{"formula": "Na2Ag2Al", "sg": "Immm", "xc": "PET-OMAD-S (machine-learned potential)", "unit cell volume [Å³]": 225.3, "number of atoms in the cell": 10}
{"formula": "NdB3N4", "sg": "P-62c", "xc": "DFT-r2SCAN", "unit cell volume [Å³]": 143.7, "number of atoms in the cell": 16, "volume per atom [Å³]": 8.980}
{"formula": "Zr2VRu3Si3", "sg": "Amm2", "xc": "DFT-PBE", "unit cell volume [Å³]": 274.9, "number of atoms in the cell": 18}
{"formula": "HfTeSe", "sg": "P21/m", "xc": "r²SCAN+rVV10", "unit cell volume [Å³]": 171.8, "number of formula units Z": 2}
{"formula": "NiFe", "sg": "C2/m", "xc": "MACE-MPA-0 (machine-learned potential)", "unit cell volume (Z = 4) [Å³]": 91.60}
{"formula": "HgZnS2", "sg": "Pna21", "xc": "vdW-DF3-opt1", "unit cell volume [Å³]": 356.6, "number of formula units Z": 4}
{"formula": "MnTe", "sg": "Cmc21", "xc": "DFT-r2SCAN", "unit cell volume (8 atoms) [Å³]": 252.1}
{"formula": "CaSeO3", "sg": "R-3", "xc": "DFT-r2SCAN", "unit cell volume (hexagonal axes) [Å³]": 1454, "number of formula units Z": 18}
{"formula": "Ru3Cu2Si5", "sg": "R-3m", "xc": "DFT-PBEsol", "unit cell volume (hexagonal axes) [Å³]": 372.7, "number of formula units Z": 3}
{"formula": "Mo2WSn6", "sg": "C222", "xc": "DFT-PBE", "unit cell volume [Å³]": 358.4, "number of formula units Z": 2, "volume per atom [Å³]": 19.91}
{"formula": "Hf3ZrC2N2", "sg": "P-6m2", "xc": "DFT-PBEsol", "unit cell volume [Å³]": 95.59, "number of atoms in the cell": 8}
{"formula": "TaCo2Ni", "sg": "P4/mmm", "xc": "DFT-r2SCAN", "unit cell volume [Å³]": 47.36, "number of atoms in the cell": 4}